First-principles data

Mo2Ni3Si in P63/mmc | r2SCAN | mean energy of a set of vacancies: 2.30 eV
C15 Rh$_{2}$La in Fd-3m | r2SCAN | mean energy of a set of vacancies: 1.47 eV
FeMn$_{2}$Si in F-43m | PBEsol | mean energy of a set of vacancies: 1.60 eV
Y$_{5}$Si$_{4}$ in P2$_{1}$/c | r2SCAN | mean energy of a set of vacancies: 1.30 eV
ordered NbFeGe$_{0.5}$Si$_{0.5}$ in Pmc2$_{1}$ | r2SCAN | mean energy of a set of vacancies: 1.87 eV
BaSn2Bi in Cm | r2SCAN+rVV10 | mean energy of a set of vacancies: 0.51 eV
AuCu3-type In$_{3}$Y in Pm-3m | LDA | mean energy of a set of vacancies: 0.83 eV
Mn2Fe3Ga3 in Pmmm | r2SCAN | mean energy of a set of vacancies: 1.19 eV